Computed values

| crystal | space group | method | result |
|---|---|---|---|
| C12H17BrO2 | P-1 | HSE06 hybrid DFT | computed band gap E_g 4.43 eV |
| Br6Ca2Sn | R-3m | r2SCAN+rVV10 shifted to the HSE06 gap | RI at 589 nm (polarization ⊥ c) 2.07; index of refraction along c at a wavelength of 589 nm 2.02 |